Calculated properties

We ran r²SCAN+rVV10 on K2Hg5Se6 (space group P1) and found that its formation energy is -0.52 eV per atom. Experimentally, CsI3 (orthorhombic, Pnma) has a formation enthalpy of -361 kJ/mol, or -0.935 eV/atom. We ran r²SCAN+rVV10 on CsI$_3$ (space group R$\bar{3}$m, No. 166) and found that its formation energy is -0.93 eV per atom. We ran r2SCAN meta-GGA on Ba$_2$AlSbO$_6$ (space group Fm$\bar{3}$m, No. 225) and found that its formation energy is -2.71 eV per atom. We ran SevenNet-0 (machine-learned potential) on beta-NiZn (space group Pm$\bar{3}$m, No. 221) and found that its formation energy is -0.24 eV per atom. When GdRhC$_6$ (space group R$\bar{3}$m, No. 166) is calculated with r2SCAN meta-GGA, the formation energy is -0.17 eV per atom. When AlB$_3$N$_4$ (space group P$\bar{4}$3m, No. 215) is calculated with DFT (PBE), the formation energy is -0.96 eV per atom. When W$_2$Ir$_3$Zn (space group P$\bar{6}$m2, No. 187) is calculated with r2SCAN meta-GGA, the formation energy is -0.22 eV per atom. When ThNTe (space group I4/mmm) is calculated with r²SCAN+rVV10, the formation energy is -1.71 eV per atom.